First-principles data

Formula  Symmetry  Case  Method  Result
orthorhombic LaScO3  Pnma  holes  HSE06 with spin–orbit coupling  thermoelectric power (TEP) at 600 K with doping of 1e+18 per cubic centimetre 793 uV/K; thermoelectric power (TEP) at 600 K with doping of 1e+19 per cubic centimetre 595 uV/K; thermoelectric power (TEP) at 600 K with doping of 1e+20 per cubic centimetre 398 uV/K; thermoelectric power (TEP) at 600 K with doping of 1e+21 per cubic centimetre 211 uV/K
L12 TiPd3  Pm-3m  -  r²SCAN  absorptive part of the interband relative permittivity at 0.5 eV 7.9; absorptive part of the interband relative permittivity at 0.75 eV 17; absorptive part of the interband relative permittivity at 1 eV 27; absorptive part of the interband relative permittivity at 1.25 eV 37; absorptive part of the interband relative permittivity at 1.5 eV 55; absorptive part of the interband relative permittivity at 2 eV 59